First-principles data

compound; symmetry; method; theoretical direct gap E_g^dir [eV]; theoretical electronic band gap E_g with SOC included [eV]; theoretical direct band gap with SOC [eV]
CaHfV2O8 (calcium hafnium vanadium oxide); I-4m2; HSE; 4.09; 4.09; 4.09